{"formula": "TlCoF5", "sg": "C2/c", "xc": "r2SCAN+U shifted to the HSE06 gap", "refractive index extrapolated to infinite wavelength": 1.66, "ε∞": 2.77, "real part of the complex refractive index at 589 nm": 1.73, "birefringence in the long-wavelength limit": 0.130, "optical anisotropy Δn (589 nm)": 0.195, "direct absorption edge (α = 1 μm⁻¹) [eV]": 2.69}
{"formula": "NaBaIrH6", "sg": "F-43m", "xc": "r2SCAN shifted to the HSE06 gap", "refractive index extrapolated to infinite wavelength": 1.90, "ε∞": 3.61, "real part of the complex refractive index at 589 nm": 1.94, "reciprocal dispersive power": 30, "direct absorption edge (α = 1 μm⁻¹) [eV]": 4.84, "calculated onset energy in excess of the band gap Eg [eV]": 0.29}
{"formula": "BiIn₃S₄ (bismuth indium sulfide)", "sg": "Cc, monoclinic", "xc": "r2SCAN+rVV10 shifted to the HSE06 gap", "refractive index extrapolated to infinite wavelength": 3.09, "ε∞": 9.55, "real part of the complex refractive index at 589 nm": 3.82, "birefringence in the long-wavelength limit": 0.054, "optical anisotropy Δn (589 nm)": 0.658, "direct absorption edge (α = 1 μm⁻¹) [eV]": 1.35}
{"formula": "Cs₃RbMn₂Cl₈ (cesium rubidium manganese chloride)", "sg": "P-3m1, trigonal", "xc": "r2SCAN+U+rVV10 shifted to the HSE06 gap", "refractive index extrapolated to infinite wavelength": 1.61, "ε∞": 2.58, "real part of the complex refractive index at 589 nm": 1.63, "birefringence in the long-wavelength limit": 0.037, "optical anisotropy Δn (589 nm)": 0.040, "reciprocal dispersive power": 44}
{"formula": "RbMnTiS₃ (rubidium manganese titanium sulfide)", "sg": "P-1, triclinic", "xc": "r2SCAN shifted to the HSE06 gap", "refractive index extrapolated to infinite wavelength": 2.51, "ε∞": 6.29, "real part of the complex refractive index at 589 nm": 2.79, "birefringence in the long-wavelength limit": 0.525, "optical anisotropy Δn (589 nm)": 1.164, "direct absorption edge (α = 1 μm⁻¹) [eV]": 1.87}
{"formula": "C₁₄H₁₀ClN₃S", "sg": "P-1, triclinic", "xc": "r2SCAN+rVV10 shifted to the HSE06 gap", "refractive index extrapolated to infinite wavelength": 1.82, "ε∞": 3.31, "real part of the complex refractive index at 589 nm": 1.88, "birefringence in the long-wavelength limit": 0.296, "optical anisotropy Δn (589 nm)": 0.335, "reciprocal dispersive power": 20}
{"formula": "Mg₃₀ZnCoO₃₂ (magnesium zinc cobalt oxide)", "sg": "P4/mmm, tetragonal", "xc": "r2SCAN+U shifted to the HSE06 gap", "refractive index extrapolated to infinite wavelength": 1.70, "ε∞": 2.90, "real part of the complex refractive index at 589 nm": 1.72, "birefringence in the long-wavelength limit": 0.000, "optical anisotropy Δn (589 nm)": 0.000, "reciprocal dispersive power": 65}
{"formula": "CaCrF5", "sg": "P21/c", "xc": "r2SCAN+U shifted to the HSE06 gap", "refractive index extrapolated to infinite wavelength": 1.48, "ε∞": 2.19, "real part of the complex refractive index at 589 nm": 1.49, "birefringence in the long-wavelength limit": 0.020, "optical anisotropy Δn (589 nm)": 0.020, "reciprocal dispersive power": 67}
{"formula": "grossular (Ca₃Al₂Si₃O₁₂)", "xc": "r2SCAN shifted to the HSE06 gap", "refractive index extrapolated to infinite wavelength": 1.71, "ε∞": 2.92, "real part of the complex refractive index at 589 nm": 1.72, "reciprocal dispersive power": 79, "direct absorption edge (α = 1 μm⁻¹) [eV]": 7.60, "calculated onset energy in excess of the band gap Eg [eV]": 0.54, "expt.": "refractive index = 1.734 (grossular garnet, at 589 nm)"}
{"formula": "Rb2NbBr6", "sg": "I4/mmm", "xc": "r2SCAN+rVV10 shifted to the HSE06 gap", "refractive index extrapolated to infinite wavelength": 1.97, "ε∞": 3.90, "real part of the complex refractive index at 589 nm": 2.07, "birefringence in the long-wavelength limit": 0.093, "optical anisotropy Δn (589 nm)": 0.126, "direct absorption edge (α = 1 μm⁻¹) [eV]": 1.71}
{"formula": "BaCuP (barium copper phosphide)", "sg": "I4₁md, tetragonal", "xc": "r2SCAN shifted to the HSE06 gap", "refractive index extrapolated to infinite wavelength": 3.34, "ε∞": 11.2, "real part of the complex refractive index at 589 nm": 4.38, "birefringence in the long-wavelength limit": 0.237, "optical anisotropy Δn (589 nm)": 1.145, "direct absorption edge (α = 1 μm⁻¹) [eV]": 0.97}
{"formula": "Nb-Ru-Sn compound Nb₂Ru₃Sn₂", "sg": "R3m, rhombohedral", "xc": "r2SCAN shifted to the HSE06 gap", "refractive index extrapolated to infinite wavelength": 4.88, "ε∞": 23.8, "real part of the complex refractive index at 589 nm": 6.17, "birefringence in the long-wavelength limit": 0.080, "optical anisotropy Δn (589 nm)": 0.322, "direct absorption edge (α = 1 μm⁻¹) [eV]": 1.46}